DFT results

r²SCAN gives NbBa₂O₄ [I4/mmm, No. 139] a unit cell volume of 225.5 Å³, a number of atoms in the cell of 14 and a volume per atom of 16.11 Å³. GGA-PBE gives Pt2Al3 [P-3m1] a unit cell volume of 82.53 Å³ and a number of atoms in the cell of 5.